With r²SCAN+U, we obtain for vanadium dioxide(B) (C2/m) a ħω_p of 1.42 eV, an RMS Fermi velocity of 1.79 ×10⁵ m/s, a λ × ρ0 of 50.9 ×10⁻¹⁶ Ω m², a min. plasma freq. of 0.24 eV, a ħω_p (max) of 2.38 eV and a ρλ along the most favorable axis of 19.1 ×10⁻¹⁶ Ω m². Calculations on ZnLa₃O (Cmcm) with r²SCAN+rVV10 yield a ħω_p of 2.88 eV, an RMS Fermi velocity of 3.45 ×10⁵ m/s, a λ × ρ0 of 21.2 ×10⁻¹⁶ Ω m², a min. plasma freq. of 2.59 eV, a ħω_p (max) of 3.23 eV and a ρλ along the most favorable axis of 17.2 ×10⁻¹⁶ Ω m².